DFT results

| formula | space group | functional | remark | result |
|---|---|---|---|---|
| amorphous Si₀.₇₈Al₀.₂₂O₀.₅₁₅N₀.₉₁₆ | - | r²SCAN+rVV10 | a learned potential made the glass | vibrational entropy at 300 K 1.35 k_B per atom; zero-point energy 106 meV/atom |
| As₂MgPd₂Y | P6₃/mmc, no. 194 | r2SCAN meta-GGA | - | energy above hull 61 meV/atom; cohesive energy 4.23 eV/atom; states at Fermi level 0.23 per eV per atom; unenhanced Sommerfeld coefficient 3.24 mJ/(mol K²); density 7.22 g/cm³ |
| BiInPd₄Sb₂ | Cc, no. 9 | PBEsol+DMFT | - | electronic heat capacity coefficient γ 7.136 mJ/(mol K²) |
| Al₂Sn₂Sr | I4/mmm, no. 139 | r2SCAN meta-GGA | - | energy above hull 93 meV/atom; cohesive energy 3.37 eV/atom; states at Fermi level 0.33 per eV per atom; unenhanced Sommerfeld coefficient 3.85 mJ/(mol K²); density 4.76 g/cm³; formation energy with spin-orbit coupling -0.270 eV/atom |
| CeEuTe₄ | P4mm, no. 99 | r²SCAN+rVV10 | - | energy above hull 0.0 meV/atom; cohesive energy 4.24 eV/atom; states at Fermi level 0.92 per eV per atom; unenhanced Sommerfeld coefficient 13.08 mJ/(mol K²); density 7.18 g/cm³; formation energy with spin-orbit coupling -1.452 eV/atom |
| InS₆Ta₂ | P3̄m1, no. 164 | r2SCAN meta-GGA | - | energy above hull 54 meV/atom; cohesive energy 4.97 eV/atom; states at Fermi level 0.27 per eV per atom; unenhanced Sommerfeld coefficient 5.85 mJ/(mol K²); density 5.65 g/cm³; formation energy with spin-orbit coupling -0.966 eV/atom |
| Ga₂MgSr₈ | C2/m, no. 12 | r2SCAN meta-GGA | - | energy above hull 56 meV/atom; cohesive energy 2.12 eV/atom; states at Fermi level 0.47 per eV per atom; unenhanced Sommerfeld coefficient 12.1 mJ/(mol K²); density 3.05 g/cm³ |
| CoGeNi₃Si₃ | R3, no. 146 | PBEsol+DMFT | - | electronic heat capacity coefficient γ 7.216 mJ/(mol K²) |